Calculated properties

## SrCaCu2O4 (space group I4/mmm)
r2SCAN results
hole mass (in the ab plane): 0.31 m_e

## BaMg2Ag4Zn (space group R-3m), (11-20) surface, 11.5 Å film
HSE06 results
density of states within about 0.2 eV of the Fermi level: 0.435 states/eV per atom

## V6PdAs (vanadium palladium arsenide) (space group #200)
r2SCAN results
field gradient Vzz (V): 2.59 ×10²¹ V/m²
field gradient's asymmetry (V): 0.97
quadrupole coupling size (V): 3.25 MHz
highest NQR line (V): 0.626 MHz
field gradient Vzz (Pd): 0.00 ×10²¹ V/m²
field gradient Vzz (As): 0.00 ×10²¹ V/m²

## BaNiCuSi (barium nickel copper silicide) (space group #186)
r2SCAN results
interband ε2 (3 eV): 5.9
interband ε2 (5 eV): 5.1

## trigonal GeO2(10-10)/rhombohedral InF3(01-12)
r2SCAN+rVV10 results
shortest distance across: 1.78 Å

## CrAsTe4 (space group #10)
r2SCAN+rVV10 results
states at Fermi level with spin-orbit coupling: 0.38 per eV per atom

## HfTaAl2 (space group P4/mmm)
r2SCAN results
mean interband ε2 from 800 to 2500 nm: 30

## Mg-Ni-Al compound MgNiAl4 (space group #51)
r2SCAN results
field gradient Vzz (Mg): -1.61 ×10²¹ V/m²
field gradient's asymmetry (Mg): 0.55
quadrupole coupling size (Mg): 7.73 MHz
highest NQR line (Mg): 2.20 MHz
field gradient Vzz (Ni): -0.81 ×10²¹ V/m²
field gradient's asymmetry (Ni): 0.05